a film of ZnGa<sub>2</sub>O<sub>4</sub>(111) on MoSe<sub>2</sub>(0001) was studied in r2SCAN+rVV10 with HSE06 band edges, where its band offset VBM(film) − VBM(substrate) equals -0.277 eV and its band offset CBM(film) − CBM(substrate) equals 2.74 eV.